Simulation summary

Task: estimate the r2SCAN result for tetragonal Ta2Pt9Zn intermetallic (P4/mmm).
Answer: reflectivity for light of wavelength 450 nm 61 %, reflectivity for light of wavelength 550 nm 57 %, reflectivity for light of wavelength 633 nm 57 % and reflectivity for light of wavelength 650 nm 57 %

Q: What does r2SCAN give for monoclinic Ca3Zn4Sn2 intermetallic (C2/m)?
A: The reflectivity for light of wavelength 450 nm is 55 %, the reflectivity for light of wavelength 550 nm is 63 %, the reflectivity for light of wavelength 633 nm is 67 % and the reflectivity for light of wavelength 650 nm is 67 %.

Q: What does r2SCAN give for monoclinic Sc2RhGa2 intermetallic (C2/m)?
A: The reflectivity for light of wavelength 450 nm is 45 %, the reflectivity for light of wavelength 550 nm is 51 %, the reflectivity for light of wavelength 633 nm is 58 % and the reflectivity for light of wavelength 650 nm is 58 %.

Task: estimate the r2SCAN result for monoclinic Cu5Sn intermetallic (C2/m).
Answer: reflectivity for light of wavelength 450 nm 59 %, reflectivity for light of wavelength 550 nm 59 %, reflectivity for light of wavelength 633 nm 64 % and reflectivity for light of wavelength 650 nm 67 %

Q: What does r2SCAN give for monoclinic lanthanum aluminum silicide La3Al2Si4 (C2/m)?
A: The reflectivity for light of wavelength 450 nm is 49 %, the reflectivity for light of wavelength 550 nm is 52 %, the reflectivity for light of wavelength 633 nm is 54 % and the reflectivity for light of wavelength 650 nm is 54 %.

Q: What does r2SCAN give for orthorhombic Mg6NiRh5 intermetallic (Immm)?
A: The reflectivity for light of wavelength 450 nm is 54 %, the reflectivity for light of wavelength 550 nm is 58 %, the reflectivity for light of wavelength 633 nm is 59 % and the reflectivity for light of wavelength 650 nm is 60 %.

Task: estimate the r2SCAN result for tetragonal calcium palladium antimonide CaPd2Sb2 (P4/nmm).
Answer: reflectivity for light of wavelength 450 nm 29 %, reflectivity for light of wavelength 550 nm 48 %, reflectivity for light of wavelength 633 nm 63 % and reflectivity for light of wavelength 650 nm 64 %

Q: What does r2SCAN give for Zr2Rh5AlB2 (P4/mbm)?
A: The reflectivity for light of wavelength 450 nm is 43 %, the reflectivity for light of wavelength 550 nm is 50 %, the reflectivity for light of wavelength 633 nm is 53 % and the reflectivity for light of wavelength 650 nm is 53 %.

Task: estimate the r2SCAN result for BaPd3Si (Imma).
Answer: reflectivity for light of wavelength 450 nm 53 %, reflectivity for light of wavelength 550 nm 52 %, reflectivity for light of wavelength 633 nm 50 % and reflectivity for light of wavelength 650 nm 50 %

Q: What does r2SCAN give for tetragonal yttrium platinum oxide YPt2O4 (I41/a)?
A: The reflectivity for light of wavelength 450 nm is 15 %, the reflectivity for light of wavelength 550 nm is 11 %, the reflectivity for light of wavelength 633 nm is 22 % and the reflectivity for light of wavelength 650 nm is 25 %.

Q: What does r2SCAN give for tetragonal magnesium rhodium phosphide Mg2Rh2P (P4/mbm)?
A: The reflectivity for light of wavelength 450 nm is 43 %, the reflectivity for light of wavelength 550 nm is 48 %, the reflectivity for light of wavelength 633 nm is 49 % and the reflectivity for light of wavelength 650 nm is 47 %.

Task: estimate the r2SCAN result for Au7Zn3 (C2/m).
Answer: reflectivity for light of wavelength 450 nm 55 %, reflectivity for light of wavelength 550 nm 67 %, reflectivity for light of wavelength 633 nm 78 % and reflectivity for light of wavelength 650 nm 81 %

Q: What does r2SCAN give for hexagonal scandium rhodium arsenide ScRh6As4 (P-6m2)?
A: The reflectivity for light of wavelength 450 nm is 49 %, the reflectivity for light of wavelength 550 nm is 50 %, the reflectivity for light of wavelength 633 nm is 50 % and the reflectivity for light of wavelength 650 nm is 49 %.

Q: What does r2SCAN give for hexagonal La2Pt3Zn6 intermetallic (P-62m)?
A: The reflectivity for light of wavelength 450 nm is 54 %, the reflectivity for light of wavelength 550 nm is 60 %, the reflectivity for light of wavelength 633 nm is 65 % and the reflectivity for light of wavelength 650 nm is 66 %.

Task: estimate the r2SCAN result for tetragonal PtAgIn4 intermetallic (P4/mmm).
Answer: reflectivity for light of wavelength 450 nm 76 %, reflectivity for light of wavelength 550 nm 63 %, reflectivity for light of wavelength 633 nm 60 % and reflectivity for light of wavelength 650 nm 61 %

Task: estimate the r2SCAN result for orthorhombic Mg3Au2Ga intermetallic (Immm).
Answer: reflectivity for light of wavelength 450 nm 70 %, reflectivity for light of wavelength 550 nm 77 %, reflectivity for light of wavelength 633 nm 79 % and reflectivity for light of wavelength 650 nm 79 %

Task: estimate the r2SCAN result for orthorhombic copper antimonide CuSb (Cmcm).
Answer: reflectivity for light of wavelength 450 nm 54 %, reflectivity for light of wavelength 550 nm 63 %, reflectivity for light of wavelength 633 nm 65 % and reflectivity for light of wavelength 650 nm 65 %

Task: estimate the r2SCAN result for cubic TiPdCuAl intermetallic (F-43m).
Answer: reflectivity for light of wavelength 450 nm 42 %, reflectivity for light of wavelength 550 nm 41 %, reflectivity for light of wavelength 633 nm 48 % and reflectivity for light of wavelength 650 nm 48 %

Q: What does r2SCAN give for Fe2ZrGe (Fm-3m)?
A: The reflectivity for light of wavelength 450 nm is 43 %, the reflectivity for light of wavelength 550 nm is 42 %, the reflectivity for light of wavelength 633 nm is 47 % and the reflectivity for light of wavelength 650 nm is 47 %.

Task: estimate the r2SCAN result for Sc6RuSn2 (P-62m).
Answer: reflectivity for light of wavelength 450 nm 45 %, reflectivity for light of wavelength 550 nm 45 %, reflectivity for light of wavelength 633 nm 44 % and reflectivity for light of wavelength 650 nm 43 %

Task: estimate the r2SCAN result for tetragonal PtCu2Zn5 intermetallic (I4/mmm).
Answer: reflectivity for light of wavelength 450 nm 52 %, reflectivity for light of wavelength 550 nm 65 %, reflectivity for light of wavelength 633 nm 73 % and reflectivity for light of wavelength 650 nm 76 %

Q: What does r²SCAN+rVV10 give for Dy4Sb3 (I-43d)?
A: The reflectivity for light of wavelength 450 nm is 38 %, the reflectivity for light of wavelength 550 nm is 34 %, the reflectivity for light of wavelength 633 nm is 41 % and the reflectivity for light of wavelength 650 nm is 40 %.

Task: estimate the r2SCAN result for tetragonal calcium platinum arsenide CaPt2As2 (P4/nmm).
Answer: reflectivity for light of wavelength 450 nm 38 %, reflectivity for light of wavelength 550 nm 45 %, reflectivity for light of wavelength 633 nm 58 % and reflectivity for light of wavelength 650 nm 61 %

Task: estimate the r2SCAN result for triclinic Ag2Zn2Ga5 intermetallic (P-1).
Answer: reflectivity for light of wavelength 450 nm 77 %, reflectivity for light of wavelength 550 nm 76 %, reflectivity for light of wavelength 633 nm 75 % and reflectivity for light of wavelength 650 nm 75 %